| crystal | symmetry | theory | remark | result |
|---|---|---|---|---|
| In₂S₃ | Fddd | DFT-r2SCAN | - | cell volume 1846 Å³; number of formula units Z 16 |
| Pb₂NH | P3̄m1 | DFT-r2SCAN | - | cell volume (4 atoms) 70.56 Å³; volume per atom 17.64 Å³ |
| AlSc₂N₃ | Pmmn | DFT-PBEsol | - | cell volume 123.3 Å³; number of formula units Z 2 |
| InNaH₂O₂ | C2 | DFT (LDA) | doubtful | cell volume 134.1 Å³; number of atoms in the cell 12; volume per atom 11.18 Å³ |
| Sc₂Rb₂F₄BrCl₃ | I4mm | DFT-PBEsol | - | cell volume (Z = 2) 558.8 Å³ |
| ZnCd₃S₃Te | R3m | DFT-HSE06 | - | cell volume (hexagonal axes) 629.2 Å³; number of formula units Z 3 |
| Ag₂Cs₅PO₄ | P4̄2m | DFT-r2SCAN | - | cell volume 360.5 Å³; number of atoms in the cell 12 |
| Al₂BaO₄ | C2 | DFT-PBEsol | - | cell volume 413.6 Å³; number of atoms in the cell 28; volume per atom 14.77 Å³ |
| La2CuSi3 | P-6m2 | optB88-vdW | - | cell volume 130.5 Å³; number of atoms in the cell 6 |
| Zr₃Sc₂Te₆ | P3̄1m | r2SCAN+rVV10 | - | cell volume (11 atoms) 293.7 Å³; volume per atom 26.70 Å³ |
| Au₂La | Imma | PET-OMAD-S (machine-learned potential) | doubtful: it relaxed to a cell whose proportions differ from the given one's by over 8% | cell volume 274.0 Å³; number of atoms in the cell 12 |
| TiRh3 | Pm-3m | HSE03 | - | cell volume 55.12 Å³; number of atoms in the cell 4 |
| Sn₇TiO₁₆ | Pmmm | r2SCAN+rVV10 | - | cell volume 283.2 Å³; number of formula units Z 1; volume per atom 11.80 Å³ |
| RhSc₂Si₂ | C2/m | DFT-r2SCAN | - | cell volume 340.2 Å³; number of atoms in the cell 20 |
| Al₂NP | P3m1 | PW91 | - | cell volume (4 atoms) 61.84 Å³; volume per atom 15.46 Å³ |
| Ba₂SrF₆ | P3̄m1 | DFT-PBE | - | cell volume (Z = 1) 176.8 Å³ |
| Be₂SrPAs | I4mm | DFT-PBEsol | - | cell volume (10 atoms) 172.1 Å³; volume per atom 17.21 Å³ |
| CSi₃ | P3m1 | DFT-PBEsol | - | cell volume 58.12 Å³; number of formula units Z 1; volume per atom 14.53 Å³ |
| TbFeO3 | R3c | r2SCAN+U | - | cell volume (hexagonal axes) 349.8 Å³; number of formula units Z 6 |
| Ge₂Si | I4₁/amd | DFT-PBEsol | - | cell volume (12 atoms) 260.7 Å³ |
| TiSiO₄ | I4̄ | rigid-ion Morse (force field) | - | cell volume 240.2 Å³; number of atoms in the cell 12 |
| WYBaKO₆ | F4̄3m | PET-OMAD-S (machine-learned potential) | - | cell volume (Z = 4) 573.9 Å³ |
| Na2CaV2O6 | I4/mmm | r2SCAN+U | - | cell volume 267.3 Å³; number of atoms in the cell 22; volume per atom 12.15 Å³ |
| In₇SrK₂ | Cmcm | DFT-r2SCAN | - | cell volume 1205 Å³; number of atoms in the cell 40 |
| chalcopyrite CdGeP₂ | - | r2SCANh | - | cell volume 357.0 Å³; number of formula units Z 4 |
| RuMoWV | F4̄3m | MS2 | - | cell volume (Z = 4) 229.9 Å³; volume per atom 14.37 Å³ |
| Zr₂AlLiS₆ | P3̄1m | r2SCAN+rVV10 | - | cell volume 207.9 Å³; number of formula units Z 1 |
| Pd₂Er₃B₁₄ | Cmmm | DFT-r2SCAN | - | cell volume (38 atoms) 396.0 Å³ |
| pyrite-type RhSe₂ | - | PET-OMAD-S (machine-learned potential) | - | cell volume (12 atoms) 214.5 Å³ |
| AgCu6In | P-6m2 | DFT-PBEsol | - | cell volume 105.2 Å³; number of atoms in the cell 8 |
| Nb₁₁FeO₁₂ | I4/mmm | r2SCAN+U | - | cell volume (Z = 2) 595.2 Å³ |
| GaSbN₂ | P3m1 | DFT-PBEsol | - | cell volume 63.16 Å³; number of formula units Z 1 |